MgSc₂O₄ in R3m by HSE06+BSE => lowest direct exciton binding energy 0.814 eV, spectral position of the lowest-energy bright exciton 5.126 eV, n_BSE(589 nm) 1.949
Hf₅Ga₃ in P6₃/mcm, (10-10) slab by r2SCAN => work function 4.77 eV
AgCrP₂S₆ in P2/c by r2SCAN+rVV10 => magnetic moment per atom 0.00 μ_B/atom
FeZr6Br14 in Cmce by r2SCAN+rVV10 => volume 29.3 Å^3/atom
MoPd₂ in Immm by PBEsol => wavenumber of the lowest-lying optical phonon at the Brillouin zone centre (negative if imaginary) 142.1 1/cm
Nb₂WAlC₂ in P3m1, Mo_W (3-fold site), sublattice concentration 1/8 by r2SCAN (remark: doubtful: the cells may differ in a second way, such as a distortion that only some of them made, so their differences needn't come from the stated change) => DOS within ~0.4 eV of EF 0.388 states/eV per atom
YAuLi in Cm by PBEsol => calculated band-gap energy 0.00 eV
Sr₂GeF₈ in C2/m by r2SCAN => formation enthalpy -3.56 eV per atom